With DFT (r2SCAN), we obtain for intermetallic W2Mo9 in C2/m a modulus of rigidity of 132 GPa, a Young's modulus (Y) of 343 GPa, a Poisson's coefficient ν of 0.30, a ρ of 11.9 g/cm3, a bulk modulus B of 282 GPa and an elastic anisotropy index Aᵁ of 0.18.